Simulation summary

FeGaO3 [Cm]
functional: r2SCAN+U
magnetic moment: 0.00 μB/formula unit

tetragonal As₂CdRbTi [I4̄m2]
functional: r2SCAN
remark: the magnetic order is undecided
magnetic moment: 1.0 μB/formula unit